Computed values

r2SCAN+rVV10 gives AlICl6 (space group P21) a mean net atomic charge of Al from Bader analysis of 2.45 e, a mean net atomic charge of I from Bader analysis of 1.19 e and a mean net atomic charge of Cl from Bader analysis of -0.61 e.
r2SCAN+U predicts that Br6 Cs1 Li1 U1 (space group P$\bar{3}$1c, trigonal) has a nearest-neighbour Li–Br distance of 2.78 Å, a nearest-neighbour U–Br distance of 2.79 Å and a nearest-neighbour Cs–Br distance of 3.64 Å.